r2SCAN+rVV10 run on amorphous Hf63Si25La12 oxide (remark: a learned potential made the glass) finished: ρ = 7.381 g/cm^3, Young's modulus = 112.568 GPa, mean cationic coordination number ⟨CN⟩ = 5.921, average nearest-neighbor bond length = 2.095 angstrom, formation energy per atom = -3.541 eV atom⁻¹
DFT-LDA run on tsumoite (bismuth monotelluride) finished: mass density = 8.53 g/cm^3, E_hull (compound itself excluded from the hull) = 0 meV/atom, electronic DOS g(EF) = 0.02 per eV per atom; vs measured: density = 8.16 g/cm³ (tsumoite, measured specific gravity)
r2SCAN+rVV10 run on α-tin monosulfide (space group Pnma, no. 62), ISPIN = 1 finished: mass density = 5.12 g/cm^3, cohesive energy (E_coh) = 3.78 eV atom⁻¹; vs measured: SnS (Pnma): cohesive energy = 682 kJ/mol (heats of formation); SnS (orthorhombic, Pnma): density = 5.2 g/cm³
r²SCAN run on Cs2NiSe3 (space group C2/m, no. 12), ISPIN = 1 finished: mass density = 4.62 g/cm^3, cohesive energy (E_coh) = 3.16 eV atom⁻¹
r2SCAN+rVV10 run on Ta25.1Al4.8O70.1 glass (remark: a learned potential made the glass) finished: ρ = 6.91 g/cm^3
r²SCAN run on TaCo4Ge4 (space group P2_1/m, no. 11) finished: mass density = 9.77 g/cm^3, E_hull (compound itself excluded from the hull) = 100 meV/atom, cohesive energy (E_coh) = 4.84 eV atom⁻¹, electronic DOS g(EF) = 0.40 per eV per atom
rev-vdW-DF2 run on Sb8S3 (space group R-3m, no. 166) finished: mass density = 5.79 g/cm^3, electronic DOS g(EF) = 0.06 per eV per atom
r²SCAN run on VCrMn4Co6B6 (space group Pm, no. 6) finished: mass density = 7.35 g/cm^3, E_hull (compound itself excluded from the hull) = 12 meV/atom, cohesive energy (E_coh) = 5.20 eV atom⁻¹, electronic DOS g(EF) = 0.35 per eV per atom